Computed values

PBEsol+DMFT run on tetragonal CrCo7 (P4/mmm) finished: γ = 73.072 mJ/(mol K²)
r2SCAN+U+rVV10 run on monoclinic CsFe2SnCl8 (C2/m) finished: energy above the convex hull = 163 meV per atom, N(EF) = 0.67 per eV per atom, band value of the electronic specific heat coefficient = 18.8 mJ/(mol K²), crystallographic density Dx = 3.08 g/cm3, formation enthalpy with spin-orbit coupling = -1.263 eV atom⁻¹
r2SCAN run on Mg2Bi (I4/mmm) finished: energy above the convex hull = 53 meV per atom, atomisation energy per atom = 2.12 eV atom⁻¹, N(EF) = 0.21 per eV per atom, band value of the electronic specific heat coefficient = 1.50 mJ/(mol K²), crystallographic density Dx = 5.69 g/cm3, formation enthalpy with spin-orbit coupling = -0.195 eV atom⁻¹
r2SCAN run on monoclinic CuMg2O3 (C2/m) finished: Cv (T = 50 K) = 7.8 J/(mol K), Cv (T = 100 K) = 36.6 J/(mol K), Cv (T = 200 K) = 89.4 J/(mol K), Cv (T = 298 K) = 115.8 J/(mol K), Cv (T = 600 K) = 139.8 J/(mol K), Cv (T = 1000 K) = 145.8 J/(mol K)